Task: estimate the revPBE+D3 result for OsTe2 (Pa-3).
Answer: volume of the conventional unit cell 259.2 Å³ and number of atoms in the cell 12

Q: What does DFT-r2SCAN give for Y3PbC (Pm-3m)?
A: The unit-cell volume (5 atoms) is 118.2 Å³.

Q: What does DFT-PBEsol give for RhTi3 (Fm-3m, cubic) (remark: not the ground state)?
A: The cell volume is 240.6 Å³ and the number of formula units Z is 4.

Q: What does DFT-r2SCAN give for In5Fe2Zr4 (P2/m, monoclinic)?
A: The cell volume V (Z = 1) is 226.4 Å³ and the volume per atom is 20.58 Å³.

Q: What does PBE+U give for Cr2SrB2O7 (C2, monoclinic)?
A: The unit cell volume (Z = 2) is 360.0 Å³ and the volume per atom is 15.00 Å³.

Q: What does DFT-PBEsol give for Pt6Si5 (P21/m)?
A: The volume of the unit cell is 332.8 Å³ and the number of formula units Z is 2.

Q: What does DFT-PBEsol give for NaAg2YCl6 (R3)?
A: The unit cell volume (hexagonal axes, Z = 3) is 731.7 Å³.

Q: What does SevenNet-0 (machine-learned potential) give for ZrGe2SiO8 (Pmmm)?
A: The cell volume (Z = 1) is 123.2 Å³.

Task: estimate the DFT-PBEsol result for Sc4Hf2AlInC2 (I4/mmm).
Answer: unit-cell volume 355.1 Å³ and number of formula units Z 2

Task: estimate the DFT-PBEsol result for NiCo2Ge3 (C2/m, monoclinic).
Answer: unit cell volume 149.5 Å³ and number of atoms in the cell 12

Task: estimate the HSE12s result for Fe6NbGe4Si2 (P6/mmm, hexagonal) (remark: doubtful: this method may have relaxed the cell to another structure than the given one).
Answer: cell volume V 187.8 Å³ and number of atoms in the cell 13

Q: What does DFT-r2SCAN give for RuLaBa2O6 (R-3, rhombohedral)?
A: The unit cell volume (hexagonal axes, Z = 3) is 470.3 Å³.